Formula	Symmetry	System	Theory	Remark	Result
C₂NV₆(101̄1) slab	#162	terminated by V over V and C	r2SCAN meta-GGA	-	γ_surf 3.00 J/m2
ZrTiFe2Ir2Ga2	I-4	-	r2SCAN meta-GGA	-	ρ 11.39 g cm⁻³; average nearest-neighbor distance 2.599 Å; lattice parameter a 6.088 Å; cell length c 12.19 Å
C40 Ge₂Nb	-	-	r2SCAN meta-GGA	-	average self-force constant of Nb 199 N/m; average self-force constant of Ge 139 N/m
Au₃Sb₄Tb₃	#220	300 K	r2SCAN meta-GGA	-	percentage ratio of third-order to harmonic forces under classical thermal sampling 20; percent of heat-carrying phonon scattering due to four-phonon processes 5; off-diagonal contribution to lattice thermal conductivity in percent 9
BaFeO₆Te	#149	-	r2SCAN meta-GGA	-	bulk modulus B0 105 GPa
trirutile NiO₆Ta₂	-	-	r2SCAN meta-GGA	-	ΔEf -2.72 eV atom⁻¹
MgHg5Se4Te2	P31m	-	DFT (PBEsol)	doubtful	c-axis phonon thermal conductivity κph at T = 300 K 0.538 W/(m·K)
amorphous Y₀.₇₁Si₀.₂₉O₁.₆₅	-	-	r²SCAN+rVV10	a learned potential made the glass; this method failed its lab check; its conductivities tend to be low	thermal conductivity at 300 K from Allen-Feldman theory 0.816 W/(m·K); thermal diffusivity a (T = 300 K) 0.362 mm²/s
Ti2WB6	P6/mmm	-	r2SCAN meta-GGA	-	real part of the dielectric constant at a wavelength of 633 nm -8.3; Im(ε) at 633 nm 18
BiCaMgO₄	#74	-	r2SCAN meta-GGA	-	L* value 41; color coordinate a* -2; colour coordinate b* -6; C* 7
In₂La₄O	#139	-	DFT (PBEsol)	-	elastic constant C33 67.17 GPa; elastic constant C44 7.53 GPa; Poisson's ratio (Hill) 0.360; longitudinal wave velocity of the polycrystalline aggregate 3.484 km s⁻¹; isotropic aggregate VS 1.631 km s⁻¹; Debye temperature (elastic) 178.4 K
cubic Ba₂MgWO₆(111) covered by hexagonal ZnO(112̄0)	-	-	r²SCAN+rVV10	-	work of interfacial separation 1.38 J/m2; shortest interatomic distance across the interface 2.04 Å; dipole potential step across the interface 3.11 eV
Fe5Ti3O12	P1	-	r²SCAN+U	-	G 74.6 GPa; elastic modulus 198 GPa; Poisson's ratio ν 0.33; ρ 4.89 g cm⁻³; bulk modulus 187 GPa; universal anisotropic index 0.21
Cl₂Li	#2	-	r²SCAN with spin–orbit coupling	-	energy separation of the spin-split valence bands 0.00 meV; coefficient α of the SOC-induced valence-band spin splitting 0.00 eV Å; conduction-band spin splitting 0.00 meV; conduction-band spin-splitting constant α 0.00 eV Å
K3LiPu2S6	C2/m	-	r²SCAN+rVV10	-	zz component of the Li electric-field-gradient tensor in its principal axis system 0.039 ×10²¹ V/m²; (Vxx − Vyy)/Vzz at the Li site 0.58; Li NQCC (absolute value) 0.038 MHz; maximum lithium nuclear quadrupole resonance (NQR) frequency 0.020 MHz
Ga₂MgO₃Se	#1	-	DFT (PBEsol)	-	wavenumber of the lowest-lying optical phonon at the Brillouin zone centre (negative if imaginary) 120.9 cm-1; relative permittivity εr (electronic contribution, averaged over directions) 4.400; mean long-wavelength refractive index 2.098
double perovskite Ca₂FeIrO₆	-	-	r²SCAN+U	-	Bader partial charge averaged over Ca sites 1.61 e; Bader partial charge averaged over Fe sites 1.92 e; Bader partial charge averaged over Ir sites 2.02 e; Bader partial charge averaged over O sites -1.19 e
Ca₂MoO₆Y	#14	-	r²SCAN+U	without LO-TO splitting	highest Γ-point phonon frequency 766 cm-1
K₂P₃	#69	-	r²SCAN+rVV10	-	net spin moment 0.00 μB/atom
tetragonal SiS2	I-42d	Si on S's site, in the growth that favours it most	r²SCAN with HSE06 band edges	further charges may be stable	ΔEf(q = +1) with the Fermi energy at the VBM 1.09 eV; ΔEf(q = 0) with the Fermi energy at the VBM 2.64 eV; ΔEf(q = -1) with the Fermi energy at the VBM 5.23 eV; ΔEf(q = -2) with the Fermi energy at the VBM 9.25 eV
AgNa₃O₂	#72	vacant oxygen site (Va_O)	r²SCAN with HSE06 band edges	further charges may be stable	donor level (+1/0) above Ev 0.84 eV; donor level (+1/0) below Ec 1.43 eV
I₂S₂Zr	#12	nanosheet, 1 layer thick	DFT-LDA	-	surface ionisation energy 6.05 eV
As₂MnNi	#31	-	r2SCAN meta-GGA	-	elastic constant C11 138 GPa; elastic constant C12 69.5 GPa; elastic constant C22 168 GPa; elastic constant C23 77.8 GPa
BiMoS	#12	-	r²SCAN+rVV10	-	bulk modulus B0 62 GPa
NSeTa	#166	300 K	r²SCAN+rVV10	-	median mean free path of heat-carrying phonons 68 nm; v_median of heat-carrying phonons 2.5 km s⁻¹; median phonon scattering time for heat-carrying modes 23 ps
Rb₂Rh(NO₃)₅·H₂O	#2	-	r²SCAN shifted to the HSE06 gap	-	index of refraction at 42° to the b-axis for a wavelength of 589 nm 1.68; index of refraction at 53° to the b-axis for a wavelength of 589 nm 1.69; n at 589 nm along the indicatrix axis 16° from the crystallographic c axis 1.78
Mg₃O₂Sc₉	#164	-	r2SCAN meta-GGA	metallic, and in good metals electrons carry most of the heat	K/G 1.46; compressional wave velocity 6.75 km s⁻¹; shear wave velocity 4.04 km s⁻¹; Debye velocity 4.47 km s⁻¹; characteristic Debye temperature Θ 492 K; κ_min 1.1 W/(m·K)
Cu4SSeTe2	P3m1	+3% biaxial strain in the (10-10) plane	MACE-MPA-0 (machine-learned potential)	-	wavenumber of the lowest-lying optical phonon at the Brillouin zone centre (negative if imaginary) 33.44 cm-1
In₇Ni₄Y₃	#12	-	r2SCAN meta-GGA	-	calculated Eg 0.00 eV
film of crystalline CuNi on amorphous HfO₂, with 7 interfacial O atoms per nm²	-	-	r²SCAN with HSE06 band edges	a learned potential made the glass; doubtful	Schottky barrier Φp 1.856 eV
β-GaNaO₂	-	nitrogen replacing oxygen (N_O), 4a (0.11, 0.16, 0.44)	HSE06 hybrid DFT	-	donor level (+1/0) above Ev 1.09 eV; donor level (+1/0) below Ec 3.57 eV; acceptor level (0/-1) above Ev 3.18 eV; acceptor level (0/-1) below Ec 1.48 eV
Sr3ZnBi	C2/m	-	r²SCAN+rVV10	-	elastic constant C46 -3.9 GPa